Simulation summary

crystal & symmetry & system & theory & remark & net magnetic moment [μB/atom] \\
\hline
rhombohedral Zr12Mg4C3N13 & #166 & - & r2SCAN & - & 0.00 \\
rhombohedral NbZrPbAgO6 & #146 & - & r2SCAN & - & 0.00 \\
Li2AlBO4 & I-4 & - & r2SCAN & - & 0.00 \\
MnFe5Al6 & Cmmm & (010) surface, 6.1 Å film & HSE06 & - & 1.34 \\
Sc12Co6Sb & Im-3 & - & r2SCAN & the magnetic order is undecided & 0.05 \\
tetragonal SnZn2S2Cl4 & #115 & - & r2SCAN+rVV10 & - & 0.00 \\
cubic Pu4As3P & #221 & (001) plane strained biaxially by +1.5% & MGGAC & - & 2.47 \\
orthorhombic Pd2EuGe & #62 & - & r2SCAN & - & 0.00 \\
AlB2-type beryllium diboride & - & - & r2SCAN+rVV10 & - & 0.00 \\
CrPd12Te3 & P4/mmm & - & r2SCAN & - & 0.00 \\
monoclinic ZnAg2Sb & #10 & - & r2SCAN+rVV10 & - & 0.00 \\
rhombohedral AmRbS2 & #166 & - & r2SCAN+rVV10 & - & 1.50 \\
monoclinic UNiSrS4 & #11 & - & r2SCAN & - & 0.17 \\
cubic CuLa3Cl3 & #214 & - & r2SCAN+rVV10 & the magnetic order is undecided & 0.10 \\
tetragonal Ru3S & #129 & - & r2SCAN+rVV10 & - & 0.00 \\
hexagonal KMnCO3F & #188 & - & r2SCAN+U & - & 0.00 \\
tetragonal PbRuBa2S6 & #123 & pressurized to 2 GPa & HSE06 & - & 0.31 \\
monoclinic IrRa3O6 & #12 & - & r2SCAN & - & 0.00 \\
rhombohedral Zn4NaAs3 & #166 & - & r2SCAN+rVV10 & - & 0.00 \\
monoclinic ditungsten pentoxide (W2O5) & #10 & - & r2SCAN+U & - & 0.00 \\
monoclinic Fe2La2C2N & #12 & - & r2SCAN & - & 0.00 \\
orthorhombic V4KO10 & #63 & - & HSEsol & - & 0.01 \\
monoclinic MnSrN2 & #14 & - & r2SCAN & - & 0.00 \\
orthorhombic Pt4Cu2SiB2S10 & #53 & - & r2SCAN & - & 0.00 \\